DFT results

1. Hf on O-terminated diamond(001): r2SCAN with HSE06 band edges (remark: this method failed its lab check) n-type SBH 2.93 eV, p-type SBH 2.37 eV